First-principles data

| Crystal | Symmetry | Method | Result |
|---|---|---|---|
| IrTeI | P-3m1 | r2SCAN+rVV10 | conventional cell volume 163.9 Å³; number of atoms in the cell 6; volume per atom 27.32 Å³ |
| Mo2C | Pbcn | DFT (PBEsol) | unit-cell volume (Z = 4) 146.4 Å³ |
| Sc6Zn2Cd3Si | Amm2 | HISS | unit cell volume (Z = 2) 482.6 Å³ |
| Al3PAsSb | Cm | SOGGA | cell volume 572.7 Å³; number of formula units Z 4 |
| Ag2SiO3 | Cmcm | SevenNet-l3i5 (machine-learned potential) | volume of the unit cell 371.2 Å³; number of formula units Z 4; volume per atom 15.47 Å³ |
| KAlSb | C2/m | PET-OMAD-S (machine-learned potential) | unit cell volume (12 atoms) 385.7 Å³ |
| UO2 | Fm-3m | B3LYP | unit-cell volume (Z = 4) 168.5 Å³ |
| Ba2Nd7P6 | R-3m | DFT (PBEsol) | unit cell volume (hexagonal axes) 1327 Å³; number of atoms in the cell 45 |